Calculations on PaPuN2Se [I4mm] with r2SCAN shifted to the HSE06 gap yield a calculated energy difference ΔE (absorption onset minus band gap) of 0.17 eV, a direct absorption onset at α = 10 μm⁻¹ of 1.81 eV, a direct optical absorption coefficient α at λ = 589 nm of 20 per μm and an ideal solar cell efficiency for a 0.5 μm thick absorber with direct absorption only of 24.8 %. Calculations on tetragonal PmMnOSe2 [No. 129] with r²SCAN yield a closest Pm–O contact distance of 2.30 Å and a closest Mn–Se contact distance of 2.39 Å.